First-principles data

## Ga2MoNb2 [P4/mbm]
PBEsol+DMFT results
Sommerfeld coefficient: 5.325 mJ/(mol K²)

## CuIn6Sc7Se14 [R3]
a learned potential, harmonic, on a structure that the potential relaxed and DFT didn't results
upper edge divided by lower edge of the lowest-frequency gap in the phonon spectrum computed with a machine-learning force field (1 without a gap): 1.05
zero-point vibrational energy (ZPVE) from a machine-learning interatomic potential: 24.6 meV per atom
MLIP vibrational entropy S_vib at 298 K: 1142 J/(mol K)